Bi3In3Sr2 (space group Pmmm) by r2SCAN+rVV10 -> DOS-weighted average of E − E_F over occupied Bi 6p states -2.39 eV
FeLaP2 (space group P4/nmm) by r²SCAN -> DOS-weighted average of E − E_F over occupied P 3p states -3.65 eV
ThPuBr5 (space group P21/m) by r2SCAN+rVV10 -> DOS-weighted average of E − E_F over occupied Pu 5f states -1.02 eV, Br 4p orbital occupancy per atom 5.2, DOS-weighted average of E − E_F over occupied Br 4p states -5.08 eV
LaCoP (space group P63/mmc) by r²SCAN -> DOS-weighted average of E − E_F over occupied P 3p states -3.65 eV
Mn2LaC2 (space group Fddd) by r²SCAN -> DOS-weighted average of E − E_F over occupied C 2p states -3.94 eV
BaNiHfS3 (space group P21/m) by r²SCAN -> DOS-weighted average of E − E_F over occupied S 3p states -4.72 eV
NaCeCuCl6 (space group C2/c) by r2SCAN+rVV10 -> DOS-weighted average of E − E_F over occupied Cl 3p states -3.17 eV
Ag3GeS4 (space group I-42m) by r²SCAN -> DOS-weighted average of E − E_F over occupied S 3p states -3.06 eV